Simulation summary

- zincblende cadmium sulphide: LAK volume of the conventional unit cell (Z = 4) 212.5 Å³, volume per atom 26.56 Å³
- cubic Th₃Ni₄In₁₃ in No. 223: DFT-r2SCAN volume of the conventional unit cell (Z = 2) 882.8 Å³, volume per atom 22.07 Å³
- rhombohedral Al₂GaB₆ in No. 166: DFT-HSE06 volume of the conventional unit cell (hexagonal axes, Z = 3) 236.6 Å³
- Ti4SeS3Te4 in Cm: rev-vdW-DF2 volume of the conventional unit cell 555.5 Å³, number of atoms in the cell 24, volume per atom 23.15 Å³
- BPO4 in C2221: DFT-r2SCAN volume of the conventional unit cell (Z = 4) 244.8 Å³, volume per atom 10.20 Å³
- monoclinic Sr₁₃Al₁₄ in No. 12: DFT-r2SCAN volume of the conventional unit cell 1614 Å³, number of formula units Z 2
- HfTiOs2As2 in Amm2: PET-OMat-S (machine-learned potential) volume of the conventional unit cell (36 atoms) 574.8 Å³, volume per atom 15.97 Å³
- tetragonal TlAlSe₂ in No. 140: DFT-PBE volume of the conventional unit cell 438.5 Å³, number of atoms in the cell 16, volume per atom 27.41 Å³
- tetragonal LaGaOSe₂ in No. 129: DFT-r2SCAN volume of the conventional unit cell (10 atoms) 214.1 Å³, volume per atom 21.41 Å³
- orthorhombic La₄Pd₃Al in No. 25: DFT-r2SCAN volume of the conventional unit cell (8 atoms) 212.9 Å³
- hexagonal MnFeP in No. 189: DFT-r2SCAN volume of the conventional unit cell 103.6 Å³, number of atoms in the cell 9
- orthorhombic CaPd₃Au in No. 74: DFT-r2SCAN volume of the conventional unit cell 373.6 Å³, number of atoms in the cell 20
- Na6BiH2Br in P4/mmm: r2SCAN+rVV10 volume of the conventional unit cell (10 atoms) 220.4 Å³
- hexagonal CaZn₅ in No. 191: DFT-PBE volume of the conventional unit cell 107.2 Å³, number of atoms in the cell 6
- tetragonal RuIr₅ in No. 123: DFT-PBEsol volume of the conventional unit cell 83.57 Å³, number of atoms in the cell 6
- AlB2-type lutetium diboride: HISS volume of the conventional unit cell 33.35 Å³, number of atoms in the cell 3
- CsHgSbSe2S in Cmc21: DFT (LDA) volume of the conventional unit cell 698.0 Å³, number of atoms in the cell 24, volume per atom 29.08 Å³
- monoclinic LaFeIrO₆ in No. 11: r2SCAN+U volume of the conventional unit cell 234.2 Å³, number of atoms in the cell 18, volume per atom 13.01 Å³
- monoclinic ordered Li₂Ge₀.₅Si₀.₅Te₃ in No. 8: PET-OMat-S (machine-learned potential) volume of the conventional unit cell 740.0 Å³, number of atoms in the cell 24, volume per atom 30.83 Å³
- tetragonal CoPt₄ in No. 139: DFT-PBEsol volume of the conventional unit cell (Z = 2) 142.1 Å³
- Ta2W3MoC6 in Cm: PET-OMat-S (machine-learned potential) volume of the conventional unit cell 260.3 Å³, number of formula units Z 2, volume per atom 10.85 Å³
- tetragonal ScNi₂Cu in No. 139: DFT-r2SCAN volume of the conventional unit cell (Z = 2) 102.7 Å³
- trigonal Mn₃Co₄Ge₂ in No. 164: DFT-HSE06 (remark: doubtful) volume of the conventional unit cell 115.1 Å³, number of atoms in the cell 9, volume per atom 12.79 Å³
- LiAlO2 in I-42d: PET-OMat-S+D3(BJ) (machine-learned potential) volume of the conventional unit cell (Z = 4) 160.6 Å³